{"formula": "strontium titanium tin oxide Sr2TiSnO6", "sg": "C2/m, No. 12", "case": "conduction-band electrons", "xc": "r²SCAN + SOC", "absolute Seebeck coefficient S(T = 300 K) at doping level N = 1e+18 cm⁻³ [uV/K]": -592, "absolute Seebeck coefficient S(T = 300 K) at doping level N = 1e+19 cm⁻³ [uV/K]": -402, "absolute Seebeck coefficient S(T = 300 K) at doping level N = 1e+20 cm⁻³ [uV/K]": -257, "absolute Seebeck coefficient S(T = 300 K) at doping level N = 1e+21 cm⁻³ [uV/K]": -183}
{"formula": "V-Re-Fe compound VReFe4", "sg": "F-43m, No. 216", "case": "ε_biax = +1% in the (001) plane", "xc": "DFT-LDA", "cell volume per atom [Å³ per atom]": 11.1}
{"formula": "Ca-Ag-In compound Ca3Ag6In5", "sg": "Immm, No. 71", "xc": "r2SCAN meta-GGA", "calculated band-gap energy [eV]": 0.00}
{"formula": "La2AsSe", "sg": "R-3m, No. 166", "xc": "r²SCAN+rVV10", "interband imaginary permittivity ε″ at 3 eV": 5.0, "interband imaginary permittivity ε″ at 5 eV": 7.8}
{"formula": "barium scandium vanadium oxide BaScV2O8", "sg": "P-3m1, No. 164", "xc": "r2SCAN meta-GGA", "N(EF) [per eV per atom]": 0.46}
{"formula": "CuMn7(PO4)12", "sg": "P1, No. 1", "xc": "r²SCAN+U", "calculated total gap width in the non-metallic spin channel [eV]": 0.75}
{"formula": "Mg-La-Pd compound Mg2La2Pd", "sg": "I4/mmm, No. 139", "xc": "HSE06 hybrid DFT", "lowest zone-center optical phonon frequency (negative if imaginary) [cm^-1]": 50.44}
{"formula": "Hf-Cr-Al compound HfCr4Al", "sg": "F-43m, No. 216", "xc": "r2SCAN meta-GGA", "unscreened Drude plasma frequency ħω_p [eV]": 2.10, "lowest-energy plasmon [eV]": 17.93, "solar-weighted absorptance of an optically thick sample [%]": 43, "daylight transmittance of a 10 nm film [%]": 19, "average imaginary part of the interband relative permittivity (800–2500 nm)": 39}
{"formula": "barium zinc hafnium oxide BaZn2Hf2O7", "sg": "I4/mmm, No. 139", "xc": "r2SCAN meta-GGA", "in-plane (ab) hole effective mass [m0]": 0.87, "hole effective mass along the c axis [m0]": 20}
{"formula": "NbSn2", "sg": "Fddd", "case": "neutral Sn vacancy, site 16g at 0.12 0.12 0.54, Sn-rich", "xc": "r2SCAN meta-GGA", "formation enthalpy [eV]": 2.36}
{"formula": "Zn2HgSe2Te", "sg": "Cm, No. 8", "case": "under +0.75% shear between [100] and [010]", "xc": "Stillinger-Weber (force field)", "lowest zone-center optical phonon frequency (negative if imaginary) [cm^-1]": 45.56}
{"formula": "ScPdAuAl", "sg": "F-43m", "xc": "r2SCAN meta-GGA", "colour parameter L*": 75, "redness (a*)": 12, "CIELAB b*": 21, "chroma C*": 24}